Simulation summary

DFT-r2SCAN run on CaPdAuGa2 [I-4m2] finished: ΔHf = -0.66 eV per atom
r2SCAN+rVV10 run on YC3N5 [P-1] finished: ΔHf = -0.55 eV per atom
DFT-r2SCAN run on tetragonal CoRh2Sb finished: ΔHf = -0.25 eV per atom
DFT-r2SCAN run on Cd2SbAsS4Br2 [No. 8] finished: ΔHf = -0.62 eV per atom
PET-OMAD-S (machine-learned potential) run on Cd2SnS4 [I-4] finished: ΔHf = -0.51 eV per atom
r2SCAN+rVV10 run on PaCeSr2P4 [No. 10] finished: ΔHf = -1.51 eV per atom
DFT-r2SCAN run on BaSr2HgHf2Zr2O12 [C2] finished: ΔHf = -3.29 eV per atom
RPA run on α-calcium hydride, on the r2SCAN structure finished: ΔHf = -0.64 eV per atom; vs experimental value: formation enthalpy -181.5 kJ/mol, or -0.627 eV/atom (single crystal, 298 K)